Simulation summary

hexagonal AlGdNi [P-62m, #189] by GGA-PBEsol -> unit cell volume (Z = 3) 160.2 Å³
tetragonal AlAu₂Ti [P4/mmm, #123] by MS1 -> unit cell volume 64.88 Å³, number of formula units Z 1
trigonal S₈TiW₂ [P-3m1, #164] by r2SCAN+D3(BJ) -> unit cell volume 263.6 Å³, number of formula units Z 1
tetragonal AlNaSi [P4/nmm, #129] by r2SCAN meta-GGA -> unit cell volume (6 atoms) 123.7 Å³
Zn4SSeTe2 [Cm] by SevenNet-l3i5 (machine-learned potential) -> unit cell volume 408.8 Å³, number of atoms in the cell 16
rhombohedral NaRhSe₂ [R3m, #160] by revTPSS -> unit cell volume (hexagonal axes) 248.0 Å³, number of atoms in the cell 12
cubic AuZn₂ [Fm-3m, #225] by PET-OMat-S (machine-learned potential) -> unit cell volume 228.6 Å³, number of atoms in the cell 12
hexagonal MoTe₂ by r2SCANh -> unit cell volume 160.4 Å³, number of formula units Z 2